Computed values

Crystal  Symmetry  Theory  Nearest neighbours (O–H) [Å]  Nearest neighbours (Nd–O) [Å]  Nearest neighbours (H–Se) [Å]
Nd(OH)Se  P21/m  r2SCAN  0.97  2.44  2.91